DFT results

PuCm<sub>2</sub>O<sub>6</sub> [P-3m1, trigonal] by r²SCAN+U -> mean Bader charge (Pu) 2.61 e, mean Bader charge (Cm) 2.28 e, mean Bader charge (O) -1.19 e
In3PTe3 [Pmn21] by r²SCAN+rVV10 -> hole mass (along a) 0.21 m_e, hole mass (along c) 0.95 m_e
Y4Zr3O12 [P-1], interstitial Zr by DFT-HSE06 -> transition level above valence band (+1/0) 5.07 eV, transition level above valence band (0/-1) 5.30 eV, transition level above valence band (-1/-2) 5.70 eV, transition level below conduction band (-1/-2) 0.13 eV
BaMo<sub>2</sub>O<sub>12</sub>P<sub>2</sub> [P2<sub>1</sub>/c, monoclinic], at T = 300 K by DFT-r2SCAN -> cubic forces at classical thermal displacements percent of harmonic 14, four phonon percent of heat carrying phonons scattering 11, tunnelling percent of conductivity 14
KPb2MoF8 [P2/m] by r²SCAN+U -> electron density of states mass 1.0 m_e, effective density of conduction states at 300 K 2.5e+19 per cm³, distance to the next conduction band of its spin 0.69 eV, hole mass 13 m_e, hole density of states mass 13 m_e, effective density of valence states at 300 K 1.2e+21 per cm³
galena (PbS) [Fm-3m, cubic] by DFT-HSE06 -> electronic permittivity 13.4, refractive index 3.65, birefringence 0.000, reflectance below the gap 0.325, electronic polarisability 10.1 Å³ per formula unit [measured: electronic permittivity = 17.2 (cubic), refractive index = 4.3 (galena, single crystal, absorbing crystal)]
AlGaSr<sub>2</sub>Se<sub>5</sub> [Cmc2<sub>1</sub>, orthorhombic], N<sub>Se</sub>, Wyckoff position 4a (0, 0.31, 0.29) by r²SCAN+rVV10 with HSE06 band edges -> transition level above valence band (+2/+1) 0.06 eV, transition level below conduction band (+2/+1) 2.21 eV, transition level above valence band (+1/0) 0.66 eV, transition level below conduction band (+1/0) 1.61 eV, transition level above valence band (0/-1) 0.90 eV, transition level below conduction band (0/-1) 1.37 eV
Pt(100)/Nb<sub>3</sub>Al<sub>2</sub>C(100) by r²SCAN+rVV10 -> work of separation 5.45 J/m², shortest distance across 1.99 Å, contact potential 1.81 eV
orthorhombic Ni<sub>3</sub>As<sub>2</sub>O<sub>8</sub> by Boltzmann equation in r²SCAN+U -> mean width of the phonons, as a share of their frequency, in r2SCAN+U at 300 K 1.3 %
Zn<sub>2</sub>Ca<sub>2</sub>Sr [Cmmm, orthorhombic], (100) facet, thickness t = 4.4 Å by PBEsol+D3(BJ) (remark: doubtful: it includes the strain energy of another functional's geometry) -> surface energy 0.8 J/m2
Sn<sub>3</sub>InPt<sub>4</sub>Y<sub>2</sub> [P-4m2, tetragonal] by DFT-r2SCAN -> interband ε2 (0.5 eV) 60, interband ε2 (0.75 eV) 41, interband ε2 (1 eV) 22, interband ε2 (1.25 eV) 15, interband ε2 (1.5 eV) 14, interband ε2 (2 eV) 11
Ga<sub>4</sub>Ir<sub>3</sub>NiY<sub>2</sub> [P-4m2, tetragonal] by DFT-r2SCAN -> resistivity times mean free path along worst axis 27.1 ×10⁻¹⁶ Ω m²